Calculated properties

PBEsol run on V4Ni2P3(010) in Amm2, no. 38, 10.5 Å slab finished: surface energy γ = 2.39 J/m²
r2SCAN+rVV10 run on Tl2PdAs4Se8(01-1) in P-1, no. 2 finished: surface energy γ = 0.31 J/m²
r²SCAN run on Mo2P3As(010) in Cm, no. 8, 6.3 Å slab finished: surface energy γ = 2.29 J/m²
r2SCAN+rVV10 run on Ag2In2TeSe3(110) in C2, no. 5 finished: surface energy γ = 0.44 J/m²
r²SCAN run on FePt2Be(102) in P4/mmm, no. 123 finished: surface energy γ = 1.99 J/m²
r²SCAN run on B2 LaHg(111), terminated by a half layer of Hg over La finished: surface energy γ = 0.87 J/m²
r²SCAN run on BaPd2S4(001) in P21/m, no. 11, terminated by a half layer of Ba2S2 over S finished: surface energy γ = 0.65 J/m²
r²SCAN run on ScAgZn2(110) in Fm-3m, no. 225, 9.0 Å slab finished: surface energy γ = 1.24 J/m²
r2SCAN+rVV10 run on Ba4Fe3Se10(011) in P21/c, no. 14, terminated by Ba over Se finished: surface energy γ = 0.53 J/m²
r²SCAN run on V2SiO5(010) in P-1, no. 2 finished: surface energy γ = 1.24 J/m²
r²SCAN run on calcite-type vanadium borate(10-14) finished: surface energy γ = 1.04 J/m²
r²SCAN run on LiLaMg2 in F-43m, (111) surface finished: surface energy γ = 0.81 J/m²
r2SCAN+rVV10 run on Bi8Se3 in R-3m, (10-11) surface, ending in Bi over Bi and Se finished: surface energy γ = 0.69 J/m²
r²SCAN run on LaIrSb3(111) in Pbcm, no. 57 finished: surface energy γ = 0.90 J/m²
PBEsol+D3(BJ) run on MgCd3SSe3(010) in Cm, no. 8, 6.4 Å slab (remark: doubtful: it includes the strain energy of another functional's geometry) finished: surface energy γ = 0.65 J/m²
r2SCAN+rVV10 run on MgCdTe2(112) in P-4m2, no. 115 finished: surface energy γ = 0.42 J/m²